Ta-Co-Cu compound Ta2CoCu (I4/mmm)
functional: HSE
volume of the unit cell: 231.5 Å³
number of atoms in the cell: 16
volume per atom: 14.47 Å³

half-Heusler yttrium platinum antimonide
functional: r²SCAN
volume of the unit cell (12 atoms): 285.5 Å³

yttrium nickel silicide YNi2Si2 (I4/mmm)
functional: GGA-PBE
volume of the unit cell: 150.5 Å³
number of formula units Z: 2

In2TeS (Ama2)
functional: WC
volume of the unit cell: 901.0 Å³
number of formula units Z: 8
volume per atom: 28.16 Å³

sodium manganese fluoride NaMn2F7 (C2/c)
functional: r2SCAN+U
volume of the unit cell: 581.6 Å³
number of atoms in the cell: 40

lithium cadmium zinc phosphide Li2CdZnP2 (R3m)
functional: GGA-PBE
volume of the unit cell (hexagonal axes): 315.7 Å³
number of atoms in the cell: 18

Ti-Ru-Al compound TiRuAl2 (F-43m)
functional: PET-OMat-S (machine-learned potential)
volume of the unit cell: 233.0 Å³
number of atoms in the cell: 16

lanthanum scandium phosphide La5ScP6 (C2/m)
functional: PET-OMAD-S (machine-learned potential)
volume of the unit cell: 612.1 Å³
number of formula units Z: 2

W-Ru compound WRu (P4/mmm)
functional: GGA-PBEsol
volume of the unit cell: 29.12 Å³
number of atoms in the cell: 2
volume per atom: 14.56 Å³

Nb3Ta3C4N2 (Pm)
functional: GGA-PBE
volume of the unit cell (12 atoms): 144.3 Å³

Sr-Pt-Ag compound SrPt4Ag (F-43m)
functional: PET-MAD-S 1.6 (machine-learned potential)
volume of the unit cell (Z = 4): 444.3 Å³

zirconium orthosilicate (P2_1)
functional: rigid-ion Morse (force field)
volume of the unit cell (12 atoms): 122.7 Å³